crystal & symmetry & method & cell volume V [Å³] & number of atoms in the cell & volume per atom [Å³] \\
\hline
Nb7Ir2B10 & Cmmm & r2SCAN & 405.8 & 38 & 10.68 \\